DFT results

According to PBEsol, CoNiGe4 (R-3m, No. 166) (at 5 GPa) has an average DOS within approximately ±0.2 eV of the Fermi level of 0.305 states/eV per atom.
At the rev-vdW-DF2 level, TaAs (P-62m, No. 189) shows an average DOS within approximately ±0.2 eV of the Fermi level of 0.457 states/eV per atom.
According to PBEsol, a (010)-oriented La2AgSi2 surface (C2/m, No. 12) (8.9 Å film) has an average DOS within approximately ±0.2 eV of the Fermi level of 0.863 states/eV per atom.
According to LDA, SrMoIr (P4/nmm, No. 129) has an average DOS within approximately ±0.2 eV of the Fermi level of 0.835 states/eV per atom.
At the r2SCAN+rVV10 level, WIr4 (I4/m, No. 87) (on the lattice of WAu4) shows an average DOS within approximately ±0.2 eV of the Fermi level of 0.958 states/eV per atom.
According to optB88-vdW, SrSi2 (P63mc, No. 186) (on the lattice of BaSi2) has an average DOS within approximately ±0.2 eV of the Fermi level of 0.156 states/eV per atom.
According to PBEsol, VW2Si6 (Immm) (at 8 GPa) has an average DOS within approximately ±0.2 eV of the Fermi level of 0.292 states/eV per atom.
According to r2SCAN, HfWRuC (P-6m2, No. 187) (on the lattice of TiWRuC) has an average DOS within approximately ±0.2 eV of the Fermi level of 0.399 states/eV per atom.